Calculations on Mn$_{3}$SO$_{6}$ [R$\bar{3}$] with DFT (PBE) (remark: not the ground state) yield a unit cell volume (hexagonal axes) of 650.9 Å³ and a number of formula units Z of 6. Calculations on Hf2ZrPd3 [P4/mmm] with DFT (r2SCAN) yield a unit cell volume of 110.6 Å³ and a number of atoms in the cell of 6. Calculations on PrMg$_{6}$Si$_{2}$ (praseodymium magnesium silicide) [P4/mmm] with DFT (r2SCAN) yield a unit cell volume (Z = 1) of 195.5 Å³ and a volume per atom of 21.72 Å³. With MACE-MPA-0 (machine-learned potential), we obtain for ordered Cs$_{0.75}$Rb$_{0.25}$PbBr$_{3}$ [Pm] a unit cell volume (20 atoms) of 804.5 Å³ and a volume per atom of 40.23 Å³. Calculations on Rb$_{2}$AgVCl$_{6}$ (rubidium silver vanadium chloride) [P$\bar{3}$m1] with hybrid DFT (HSE06) yield a unit cell volume of 295.8 Å³ and a number of formula units Z of 1. With DFT (r2SCAN), we obtain for iridium ditelluride [C2/m] a unit cell volume (18 atoms) of 436.7 Å³ and a volume per atom of 24.26 Å³. With r2SCAN+U, we obtain for Cs7Ni2Cl11 [C2/m] a unit cell volume (40 atoms) of 1315 Å³ and a volume per atom of 32.87 Å³. Calculations on MgRh$_{5}$P (magnesium rhodium phosphide) [P4/mmm] with MS-B86bl yield a unit cell volume of 99.24 Å³ and a number of atoms in the cell of 7. With DFT (PBEsol), we obtain for AlGaNAs [P3m1] a unit cell volume (Z = 1) of 64.23 Å³. Calculations on intermetallic MgRhCu$_{2}$ [P4/mmm] with DFT (r2SCAN) yield a unit cell volume of 52.90 Å³, a number of atoms in the cell of 4 and a volume per atom of 13.23 Å³. Calculations on SnSc$_{10}$SiSe$_{8}$ [P4/m] with PET-OMAD-S (machine-learned potential) yield a unit cell volume of 404.9 Å³, a number of formula units Z of 1 and a volume per atom of 20.25 Å³. With r2SCAN+U, we obtain for NbCu$_{2}$NdBa$_{2}$O$_{8}$ [P4/mmm] a unit cell volume (14 atoms) of 188.4 Å³.